trigonal ZrNbMoN3 (space group P-3m1, no. 164); DFT (PBEsol); unit cell volume (Z = 2): 127.5 Å³
TcIrGa4 (space group F222); r2SCAN meta-GGA; volume of the unit cell (Z = 4): 343.0 Å³
rhombohedral LuAgF4 (space group R-3m, no. 166); optB88-vdW; unit cell volume (hexagonal axes, Z = 3): 254.8 Å³
tetragonal Ag5AuF2 (space group I4/mmm, no. 139); r2SCAN meta-GGA; unit cell volume: 243.8 Å³; number of formula units Z: 2; volume per atom: 15.24 Å³
E-phase TiNiSi; r2SCAN+rVV10; cell volume V (12 atoms): 154.4 Å³
cubic Na2MnO4 (space group Fd-3m, no. 227); r2SCAN+U; cell volume (Z = 8): 682.1 Å³; volume per atom: 12.18 Å³
cubic Cu7Ge (space group Fm-3m, no. 225); GFN1-xTB (tight binding); cell volume: 456.2 Å³; number of formula units Z: 4
tetragonal Fe2CuPt (space group P4/mmm, no. 123); DFT (PBEsol); volume of the conventional unit cell (4 atoms): 49.75 Å³; volume per atom: 12.44 Å³
Ni3GeSe4 (space group Amm2); r2SCAN meta-GGA; unit cell volume (16 atoms): 315.8 Å³
orthorhombic FeGa (space group Cmcm, no. 63); HSE06 hybrid DFT (remark: not the ground state); unit cell volume: 113.3 Å³; number of atoms in the cell: 8
orthorhombic Sc3RhIr2Ge3 (space group Amm2, no. 38); DFT (PBEsol); unit cell volume (18 atoms): 289.6 Å³; volume per atom: 16.09 Å³
rhombohedral SnSb2Te4 (space group R-3m, no. 166); rev-vdW-DF2; conventional cell volume (hexagonal axes): 685.3 Å³; number of atoms in the cell: 21; volume per atom: 32.63 Å³